First-principles data

| Crystal | Space group | Case | Method | Result |
|---|---|---|---|---|
| Cu2SnTe3 | Imm2 | neutral Cu vacancy, Cu-rich | r2SCAN+rVV10 | unrelaxed formation energy 0.30 eV; change of net moment 0.0 μB |
| CaMgZnF6 (calcium magnesium zinc fluoride) | P-31c | neutral Zn vacancy (VZn), Zn-rich | r²SCAN | unrelaxed formation energy 10.33 eV |
| L21 Ni2ZnGe | - | neutral Ni vacancy (VNi), Ni-rich | r²SCAN | unrelaxed formation energy 0.27 eV; change of net moment 0.0 μB |
| CaSnO3 | Pnma | neutral Ca vacancy, Ca-rich | r²SCAN | unrelaxed formation energy 11.25 eV; change of net moment 2 μB |
| SbAsSe3 | Pnma | neutral Sb vacancy (VSb), Sb-rich | r2SCAN+rVV10 | unrelaxed formation energy 3.07 eV |
| VRh intermetallic | Cmmm | neutral vanadium vacancy (Vac(V)), V-rich | r²SCAN | unrelaxed formation energy 2.51 eV; change of net moment 2.9 μB |
| BaRh2Si2 (barium rhodium silicide) | P21/c | neutral Ba vacancy (VBa), Ba-rich | r²SCAN | unrelaxed formation energy 3.75 eV; change of net moment 0.0 μB |
| YCu2Si2 (yttrium copper silicide) | I4/mmm | neutral Si vacancy (VSi), Si-rich | r²SCAN | unrelaxed formation energy 2.43 eV; change of net moment 0.0 μB |
| MgNi4Cu intermetallic | F-43m | neutral Mg vacancy (VMg), Mg-rich | r²SCAN | unrelaxed formation energy 3.10 eV |
| Ba4GaSbO8 | Cmmm | neutral Ba vacancy (VBa), site 4j at 0 0.14 0.5, Ba-rich | r²SCAN | unrelaxed formation energy 9.67 eV; change of net moment 2 μB |
| Ti2Ni9Rh intermetallic | P4/mmm | neutral Ni vacancy (VNi), site 1c at 0.5 0.5 0, Ni-rich | r²SCAN | unrelaxed formation energy 1.58 eV; change of net moment 0.6 μB |
| BaZnOS (barium zinc oxysulfide) | Cmcm | neutral S vacancy (VS), S-rich | r²SCAN | unrelaxed formation energy 4.23 eV; change of net moment 0.0 μB |
| Sr5(PO4)3F | P63/m | neutral P vacancy, P-rich | r²SCAN | unrelaxed formation energy 17.06 eV; change of net moment 1 μB |
| GaAlSb2 | I-42d | neutral Al vacancy, Al-rich | r2SCAN+rVV10 | unrelaxed formation energy 3.20 eV |